DFT (r2SCAN) gives AgCu$_{2}$O$_{10}$S$_{2}$ (space group C2/m) a local magnetic moment on Cu of 0.06 μB.
DFT (r2SCAN) predicts that BiFe$_{2}$Y$_{5}$ (space group I4/mcm) has an Y 4d orbital occupancy per atom of 2.1, a centroid of the occupied Y 4d PDOS (E$_{F}$ = 0) of -1.63 eV, a Fe 3d orbital occupancy per atom of 6.7, a centroid of the occupied Fe 3d PDOS (E$_{F}$ = 0) of -2.49 eV, a Bi 6s orbital occupancy per atom of 1.6 and a centroid of the occupied Bi 6s PDOS (E$_{F}$ = 0) of -11.43 eV.
r2SCAN+U+rVV10 predicts that FeMn$_{5}$O$_{12}$ (space group C2/m) has a local magnetic moment on Fe of 2.00 μB.
HSE06+SOC gives electron carriers in O$_{4}$PdZn$_{2}$ (space group Imma) an absolute Seebeck coefficient S(T = 900 K) at doping level N = 1e+18 cm⁻³ of -679 μV K⁻¹, an absolute Seebeck coefficient S(T = 900 K) at doping level N = 1e+19 cm⁻³ of -482 μV K⁻¹, an absolute Seebeck coefficient S(T = 900 K) at doping level N = 1e+20 cm⁻³ of -299 μV K⁻¹ and an absolute Seebeck coefficient S(T = 900 K) at doping level N = 1e+21 cm⁻³ of -147 μV K⁻¹.
DFT (r2SCAN) predicts that Cu$_{2}$MgSe$_{4}$Si (space group I$\bar{4}$2m) (for T = 300 K) has a median mean free path of heat-carrying phonons of 120 nm, a thermal-conductivity-weighted median phonon group velocity of 2.3 km/s and a median relaxation time of heat-carrying phonons of 45 ps.
hybrid DFT (HSE06) predicts that CeTe$_{2}$Tl (space group R$\bar{3}$m) has a calculated bandgap energy of 1.36 eV.
DFT (r2SCAN) predicts that La3RhGa3Ge2 (space group P-62m) has an average Bader volume of La of 22.5 Å3, an average Bader volume of Rh of 22.2 Å3, an average Bader volume of Ga of 19.6 Å3 and an average Bader volume of Ge of 27.0 Å3.
r2SCAN+rVV10 shifted to the HSE06 gap predicts that OsSe2Cl12 (space group Fdd2) has a static refractive index n(0) of 2.26, a high-frequency relative permittivity of 5.09, a refractive index at 589 nm of 2.44, a long-wavelength refractive-index anisotropy of 0.044, a 589 nm birefringence of 0.083 and a photon energy at which the direct absorption coefficient reaches 1 μm⁻¹ of 1.51 eV.